Calculated properties

## gamma-triphosphorus pentanitride
GGA-PBEsol results
cell volume V: 149.1 Å³
number of formula units Z: 2
volume per atom: 9.319 Å³

## KNaCdSnS4 (space group I-4)
vdW-DF-cx results
remark: doubtful: it relaxed to a cell whose proportions differ from the given one's by over 8%
cell volume V: 422.5 Å³
number of atoms in the cell: 16